Calculated properties

Formula, Space group, Theory, Result
BiGaO3, R-3c, revPBE, "volume of the conventional unit cell (hexagonal axes, Z = 6) 368.6 Å³"
Cd3SeTe2, "P-3m1, No. 164", BLYP, unit-cell volume 174.9 Å³; number of atoms in the cell 6